Calculated properties

Compound	Space group	System	Theory	Remark	Result
Ga3AlN4	Pm	-	DFT-r2SCAN	-	largest eigenvalue of κ_lat (r2SCAN, phonon BTE, T = 300 K) 164.62 W/(m·K)
ScBi2S4Br	P21/m	temperature: 300	r2SCAN+rVV10	-	largest eigenvalue of κ_lat (r2SCAN, phonon BTE, T = 300 K) 2.83 W/(m·K); isotope-pure κph at T = 300 K, averaged over directions (BTE, r2SCAN) 1.27 W/(m·K); τ_4ph⁻¹/τ_tot⁻¹ for heat-carrying modes (r2SCAN-BTE, T = 300 K) 10.3 %; cutoff MFP giving half of the total lattice thermal conductivity at 300 K by the BTE with the r2SCAN meta-GGA 8.3 nm
InCdSbTe	R3m	-	r2SCAN+rVV10	-	largest eigenvalue of κ_lat (r2SCAN, phonon BTE, T = 300 K) 5.42 W/(m·K)
AlBPN	R3m	temperature: 300, grain: 20	DFT-r2SCAN	-	largest eigenvalue of κ_lat (r2SCAN, phonon BTE, T = 300 K) 235.31 W/(m·K); isotope-pure κph at T = 300 K, averaged over directions (BTE, r2SCAN) 213.17 W/(m·K); τ_4ph⁻¹/τ_tot⁻¹ for heat-carrying modes (r2SCAN-BTE, T = 300 K) 2.3 %; cutoff MFP giving half of the total lattice thermal conductivity at 300 K by the BTE with the r2SCAN meta-GGA 188.4 nm; lattice thermal conductivity along the a axis at 300 K from the Boltzmann transport equation with r2SCAN 235.31 W/(m·K); r2SCAN lattice thermal conductivity κL in the b direction at 300 K from the phonon Boltzmann equation 235.31 W/(m·K)
Al2AuCuTe4	I-4	temperature: 300	r2SCAN+rVV10	-	largest eigenvalue of κ_lat (r2SCAN, phonon BTE, T = 300 K) 1.45 W/(m·K); isotope-pure κph at T = 300 K, averaged over directions (BTE, r2SCAN) 1.36 W/(m·K); τ_4ph⁻¹/τ_tot⁻¹ for heat-carrying modes (r2SCAN-BTE, T = 300 K) 29.8 %; cutoff MFP giving half of the total lattice thermal conductivity at 300 K by the BTE with the r2SCAN meta-GGA 29.3 nm; lattice thermal conductivity along the a axis at 300 K from the Boltzmann transport equation with r2SCAN 1.45 W/(m·K); r2SCAN lattice thermal conductivity κL in the b direction at 300 K from the phonon Boltzmann equation 1.45 W/(m·K)
Ca2LuO2N	I4/mmm	temperature: 300, grain: 20	DFT-r2SCAN	-	largest eigenvalue of κ_lat (r2SCAN, phonon BTE, T = 300 K) 14.70 W/(m·K); isotope-pure κph at T = 300 K, averaged over directions (BTE, r2SCAN) 12.66 W/(m·K); τ_4ph⁻¹/τ_tot⁻¹ for heat-carrying modes (r2SCAN-BTE, T = 300 K) 13.0 %; cutoff MFP giving half of the total lattice thermal conductivity at 300 K by the BTE with the r2SCAN meta-GGA 61.0 nm; lattice thermal conductivity along the a axis at 300 K from the Boltzmann transport equation with r2SCAN 14.70 W/(m·K); r2SCAN lattice thermal conductivity κL in the b direction at 300 K from the phonon Boltzmann equation 14.70 W/(m·K)
SnMg2GeAs4	I-4	-	DFT-r2SCAN	-	largest eigenvalue of κ_lat (r2SCAN, phonon BTE, T = 300 K) 13.97 W/(m·K)
BeLi2SiO4	I-4	temperature: 300	DFT-r2SCAN	-	largest eigenvalue of κ_lat (r2SCAN, phonon BTE, T = 300 K) 32.92 W/(m·K); isotope-pure κph at T = 300 K, averaged over directions (BTE, r2SCAN) 30.39 W/(m·K); τ_4ph⁻¹/τ_tot⁻¹ for heat-carrying modes (r2SCAN-BTE, T = 300 K) 4.0 %; cutoff MFP giving half of the total lattice thermal conductivity at 300 K by the BTE with the r2SCAN meta-GGA 49.0 nm; lattice thermal conductivity along the a axis at 300 K from the Boltzmann transport equation with r2SCAN 27.99 W/(m·K); r2SCAN lattice thermal conductivity κL in the b direction at 300 K from the phonon Boltzmann equation 27.99 W/(m·K)
PtZnMgO4	Imma	-	DFT-r2SCAN	-	largest eigenvalue of κ_lat (r2SCAN, phonon BTE, T = 300 K) 49.27 W/(m·K)
LiMoO2	P-1	-	DFT-r2SCAN	-	largest eigenvalue of κ_lat (r2SCAN, phonon BTE, T = 300 K) 11.99 W/(m·K)
Mg2BaS3	Immm	-	DFT-r2SCAN	-	largest eigenvalue of κ_lat (r2SCAN, phonon BTE, T = 300 K) 4.27 W/(m·K)
CdIn2GeAs4	I-42m	-	r2SCAN+rVV10	-	largest eigenvalue of κ_lat (r2SCAN, phonon BTE, T = 300 K) 10.02 W/(m·K)
In2SbP	I-42d	-	r2SCAN+rVV10	-	largest eigenvalue of κ_lat (r2SCAN, phonon BTE, T = 300 K) 13.57 W/(m·K)
GaInAg2O4	P-3m1	-	DFT-r2SCAN	-	largest eigenvalue of κ_lat (r2SCAN, phonon BTE, T = 300 K) 17.79 W/(m·K); lattice thermal conductivity enhancement on isotopic purification at 300 K (r2SCAN) 0.76 %
GaO	Pnnm	temperature: 300	DFT-r2SCAN	-	largest eigenvalue of κ_lat (r2SCAN, phonon BTE, T = 300 K) 29.48 W/(m·K); isotope-pure κph at T = 300 K, averaged over directions (BTE, r2SCAN) 21.87 W/(m·K); τ_4ph⁻¹/τ_tot⁻¹ for heat-carrying modes (r2SCAN-BTE, T = 300 K) 11.4 %; cutoff MFP giving half of the total lattice thermal conductivity at 300 K by the BTE with the r2SCAN meta-GGA 42.3 nm; lattice thermal conductivity along the a axis at 300 K from the Boltzmann transport equation with r2SCAN 22.26 W/(m·K); r2SCAN lattice thermal conductivity κL in the b direction at 300 K from the phonon Boltzmann equation 12.84 W/(m·K)
Ga2Ge2O7	C2/c	-	DFT-r2SCAN	-	largest eigenvalue of κ_lat (r2SCAN, phonon BTE, T = 300 K) 8.49 W/(m·K)
Bi3PbIn3Ni7Zr6Th	R3	temperature: 300	r2SCAN+rVV10	-	largest eigenvalue of κ_lat (r2SCAN, phonon BTE, T = 300 K) 5.72 W/(m·K); isotope-pure κph at T = 300 K, averaged over directions (BTE, r2SCAN) 5.66 W/(m·K); τ_4ph⁻¹/τ_tot⁻¹ for heat-carrying modes (r2SCAN-BTE, T = 300 K) 2.2 %; cutoff MFP giving half of the total lattice thermal conductivity at 300 K by the BTE with the r2SCAN meta-GGA 91.7 nm; lattice thermal conductivity along the a axis at 300 K from the Boltzmann transport equation with r2SCAN 5.57 W/(m·K); r2SCAN lattice thermal conductivity κL in the b direction at 300 K from the phonon Boltzmann equation 5.57 W/(m·K)
Ta3PbTlTeO10F2	P212121	-	DFT-r2SCAN	-	largest eigenvalue of κ_lat (r2SCAN, phonon BTE, T = 300 K) 0.75 W/(m·K)
LiVSe2	P63/mmc	temperature: 300	DFT-r2SCAN	without scattering by spins	largest eigenvalue of κ_lat (r2SCAN, phonon BTE, T = 300 K) 9.04 W/(m·K); isotope-pure κph at T = 300 K, averaged over directions (BTE, r2SCAN) 7.11 W/(m·K); lattice thermal conductivity along the a axis at 300 K from the Boltzmann transport equation with r2SCAN 9.04 W/(m·K); r2SCAN lattice thermal conductivity κL in the b direction at 300 K from the phonon Boltzmann equation 9.04 W/(m·K); c-axis κ_lat at 300 K from first-principles Boltzmann transport (r²SCAN) 2.04 W/(m·K)
Al2CS	P-3m1	temperature: 300	r2SCAN+rVV10	-	largest eigenvalue of κ_lat (r2SCAN, phonon BTE, T = 300 K) 109.04 W/(m·K); isotope-pure κph at T = 300 K, averaged over directions (BTE, r2SCAN) 75.01 W/(m·K); τ_4ph⁻¹/τ_tot⁻¹ for heat-carrying modes (r2SCAN-BTE, T = 300 K) 3.2 %; cutoff MFP giving half of the total lattice thermal conductivity at 300 K by the BTE with the r2SCAN meta-GGA 348.9 nm; lattice thermal conductivity along the a axis at 300 K from the Boltzmann transport equation with r2SCAN 109.04 W/(m·K); r2SCAN lattice thermal conductivity κL in the b direction at 300 K from the phonon Boltzmann equation 109.04 W/(m·K)
AgO	P21/c	-	DFT-r2SCAN	-	largest eigenvalue of κ_lat (r2SCAN, phonon BTE, T = 300 K) 8.30 W/(m·K)
Hg2GeSe4	I-42m	-	DFT-r2SCAN	-	largest eigenvalue of κ_lat (r2SCAN, phonon BTE, T = 300 K) 0.78 W/(m·K)
Tl2Ca2Pb2Mg3Ge4S16	I-42d	-	DFT-r2SCAN	-	largest eigenvalue of κ_lat (r2SCAN, phonon BTE, T = 300 K) 0.51 W/(m·K)
Cd3MgSe4	P-43m	-	r2SCAN+rVV10	-	largest eigenvalue of κ_lat (r2SCAN, phonon BTE, T = 300 K) 4.73 W/(m·K)
ZrCuSiAs-type LaZnAsO	P4/nmm	temperature: 300	DFT-r2SCAN	-	largest eigenvalue of κ_lat (r2SCAN, phonon BTE, T = 300 K) 7.36 W/(m·K); isotope-pure κph at T = 300 K, averaged over directions (BTE, r2SCAN) 5.98 W/(m·K); τ_4ph⁻¹/τ_tot⁻¹ for heat-carrying modes (r2SCAN-BTE, T = 300 K) 6.7 %; cutoff MFP giving half of the total lattice thermal conductivity at 300 K by the BTE with the r2SCAN meta-GGA 20.0 nm; lattice thermal conductivity along the a axis at 300 K from the Boltzmann transport equation with r2SCAN 7.36 W/(m·K); r2SCAN lattice thermal conductivity κL in the b direction at 300 K from the phonon Boltzmann equation 7.36 W/(m·K)
CdAgRbTe2	Pnma	temperature: 300	r2SCAN+rVV10	-	largest eigenvalue of κ_lat (r2SCAN, phonon BTE, T = 300 K) 0.60 W/(m·K); isotope-pure κph at T = 300 K, averaged over directions (BTE, r2SCAN) 0.53 W/(m·K); τ_4ph⁻¹/τ_tot⁻¹ for heat-carrying modes (r2SCAN-BTE, T = 300 K) 12.8 %; cutoff MFP giving half of the total lattice thermal conductivity at 300 K by the BTE with the r2SCAN meta-GGA 16.8 nm; lattice thermal conductivity along the a axis at 300 K from the Boltzmann transport equation with r2SCAN 0.45 W/(m·K); r2SCAN lattice thermal conductivity κL in the b direction at 300 K from the phonon Boltzmann equation 0.60 W/(m·K)
Zn2TaN3	Imm2	temperature: 300	DFT-r2SCAN	-	largest eigenvalue of κ_lat (r2SCAN, phonon BTE, T = 300 K) 49.27 W/(m·K); isotope-pure κph at T = 300 K, averaged over directions (BTE, r2SCAN) 41.59 W/(m·K); τ_4ph⁻¹/τ_tot⁻¹ for heat-carrying modes (r2SCAN-BTE, T = 300 K) 7.5 %; cutoff MFP giving half of the total lattice thermal conductivity at 300 K by the BTE with the r2SCAN meta-GGA 131.3 nm; lattice thermal conductivity along the a axis at 300 K from the Boltzmann transport equation with r2SCAN 49.27 W/(m·K); r2SCAN lattice thermal conductivity κL in the b direction at 300 K from the phonon Boltzmann equation 31.15 W/(m·K)
GaGe6As	I-42m	temperature: 300	DFT-r2SCAN	-	largest eigenvalue of κ_lat (r2SCAN, phonon BTE, T = 300 K) 36.15 W/(m·K); isotope-pure κph at T = 300 K, averaged over directions (BTE, r2SCAN) 38.00 W/(m·K); τ_4ph⁻¹/τ_tot⁻¹ for heat-carrying modes (r2SCAN-BTE, T = 300 K) 8.0 %; cutoff MFP giving half of the total lattice thermal conductivity at 300 K by the BTE with the r2SCAN meta-GGA 223.2 nm; lattice thermal conductivity along the a axis at 300 K from the Boltzmann transport equation with r2SCAN 36.15 W/(m·K); r2SCAN lattice thermal conductivity κL in the b direction at 300 K from the phonon Boltzmann equation 36.15 W/(m·K)
rhombohedral SnCdO3	-	-	DFT-r2SCAN	-	largest eigenvalue of κ_lat (r2SCAN, phonon BTE, T = 300 K) 9.27 W/(m·K); lattice thermal conductivity enhancement on isotopic purification at 300 K (r2SCAN) 1.44 %
MnPt3O8	R-3m	temperature: 300	DFT-r2SCAN	without scattering by spins	largest eigenvalue of κ_lat (r2SCAN, phonon BTE, T = 300 K) 85.40 W/(m·K); isotope-pure κph at T = 300 K, averaged over directions (BTE, r2SCAN) 77.77 W/(m·K); lattice thermal conductivity along the a axis at 300 K from the Boltzmann transport equation with r2SCAN 85.40 W/(m·K); r2SCAN lattice thermal conductivity κL in the b direction at 300 K from the phonon Boltzmann equation 85.40 W/(m·K); c-axis κ_lat at 300 K from first-principles Boltzmann transport (r²SCAN) 56.87 W/(m·K)
Cu2HgSiTe3Se	Cm	-	r2SCAN+rVV10	-	largest eigenvalue of κ_lat (r2SCAN, phonon BTE, T = 300 K) 1.84 W/(m·K)
Sr3MoO6	P21/c	-	DFT-r2SCAN	-	largest eigenvalue of κ_lat (r2SCAN, phonon BTE, T = 300 K) 1.79 W/(m·K)